Compound & Symmetry & Functional & ρλ product along the least favorable axis [×10⁻¹⁶ Ω m²] \\
\hline
Al$_{4}$PtBaGe$_{2}$ & R-3m, #166 & r2SCAN & 28.8 \\